Computed values

With HSE06, we obtain for UB12H12 (P31c) a theoretical bandgap of 1.50 eV.
Calculations on a (110) slab of CoMoNb2 (Fm-3m) (8.8-Å-thick slab) with HISS (remark: doubtful: it includes the strain energy of another functional's geometry) yield a surface energy of 2.75 J/m².
With r²SCAN, we obtain for Al3GaSr4 (Pmm2) a PDOS(EF) of strontium 4d orbitals per eV per atom of Sr of 0.56, a PDOS(EF) of gallium 4s orbitals per eV per atom of Ga of 0.018, a PDOS(EF) of gallium 4p orbitals per eV per atom of Ga of 0.86 and a PDOS(EF) of aluminum 3p orbitals per eV per atom of Al of 0.85.
With r2SCAN+SOC, we obtain for K4U3O16As2 (P21/c) a valence-band spin splitting Δv of 0.00 meV, a valence-band spin-splitting strength αv of 0.00 eV Å, a conduction-band spin splitting of 0.00 meV and a spin-splitting coefficient α for conduction electrons of 0.00 eV Å.
Calculations on In2RhNi2Sc5 (P4/mbm) with r²SCAN yield a distance between the nearest scandium and nickel atoms of 2.55 Å, a distance between the nearest scandium and rhodium atoms of 2.78 Å and a distance between the nearest nickel and indium atoms of 2.96 Å.
With r2SCAN shifted to the HSE06 gap, we obtain for ThAsO4Cl (C2/m) a refractive index n along [010] at λ = 589 nm of 1.78, a refractive index nc at 589 nm of 1.86 and a RI (589 nm, ⊥ bc plane) of 1.89.
With HSE06, we obtain for Ba5P4 (Pnma) a theoretical minimum direct band gap of 1.72 eV and a theoretical SOC-corrected band gap of 1.56 eV.
Calculations on Zr2HfScN4 (P2/m) with r²SCAN yield an elastic stiffness constant C44 of 190 GPa, an elastic stiffness constant C55 of 189 GPa, an elastic stiffness constant C66 of 172 GPa, an elastic stiffness constant C15 of -28.2 GPa, an elastic stiffness constant C25 of 28.9 GPa and an elastic stiffness constant C35 of -1.3 GPa.
With r2SCAN+rVV10, we obtain for β-NpBr3 a net magnetization of 0.00 Bohr magnetons per atom.
With r²SCAN, we obtain for Ag2HgSiSSe3 (Cm) a V/N of 24.8 Å3/atom.
With r²SCAN, we obtain for Al3Ba (Pmma) a mean Bader charge on barium atoms of 1.13 e and a mean Bader charge on aluminum atoms of -0.38 e.
Calculations on Au3Dy3Sb4 (I-43d) (T = 300 K) with r²SCAN yield a phonon frequency at 50% of cumulative κ_lat (grain size 100 nm) of 32 cm^-1 and a phonon frequency at 90% of cumulative κ_lat (grain size 100 nm) of 88 cm^-1.